| crystal | symmetry | functional | result |
|---|---|---|---|
| MgNa2O2 | P2_1/c | r2SCAN meta-GGA | ΔE_hull 29 meV per atom; cohesive energy 3.88 eV per atom; ρ 2.59 g/cc |
| CoGe | Pnma | r2SCAN meta-GGA | net magnetization 0.00 μB/atom |